Computed values

1. MgLiSn (space group F4̄3m, cubic): SevenNet-0 (machine-learned potential) unit cell volume 266.0 Å³, number of formula units Z 4
2. Nb₂TaRh (space group P4/mmm, tetragonal): LAK cell volume V 70.95 Å³, number of atoms in the cell 4
3. OsAlCl₆ (space group R3̄m, rhombohedral): r2SCAN+rVV10 (remark: not the ground state) conventional cell volume (hexagonal axes) 726.8 Å³, number of atoms in the cell 24
4. layered perovskite Rb₂MnF₄: r²SCAN cell volume V 246.6 Å³, number of formula units Z 2, volume per atom 17.62 Å³